First-principles data

Within PBEsol+DMFT, BaRu2O6 (P-31m) is found to have a max. long-lived d moment (PM state) of 0.726 Bohr magnetons and a max. d-shell μ<sub>inst</sub> of 1.825 Bohr magnetons.